Calculated properties

With PBE+D3(BJ), we obtain for B4N3Sb [Imm2] a volume of the unit cell (16 atoms) of 213.5 Å³.
Calculations on CoMn3 [P4/mmm, #123] with MEAM (force field) yield a cell volume of 47.58 Å³, a number of formula units Z of 1 and a volume per atom of 11.89 Å³.
Calculations on PdCoPt6Fe8 [P-1, #2] with EAM (force field) yield a unit-cell volume (16 atoms) of 202.3 Å³.
With MACE-MPA-0 (machine-learned potential), we obtain for Pb2Ba [P-3m1, #164] a cell volume V (Z = 1) of 113.4 Å³ and a volume per atom of 37.80 Å³.
With PET-OMat-S (machine-learned potential), we obtain for Al2Cu4Sr3 [C2/m, #12] a volume of the conventional unit cell of 415.3 Å³, a number of atoms in the cell of 18 and a volume per atom of 23.07 Å³.
Calculations on Zr4CaSr3N8 [C2/m, #12] with HSE03+SOC yield a cell volume of 452.8 Å³ and a number of formula units Z of 2.
Calculations on HfTi2CN2 [Immm, #71] with PET-OMAD-S (machine-learned potential) yield a cell volume (12 atoms) of 123.3 Å³.
With r2SCAN meta-GGA, we obtain for CuAg24Ca7F48 [Cm, #8] a unit cell volume (Z = 2) of 2515 Å³.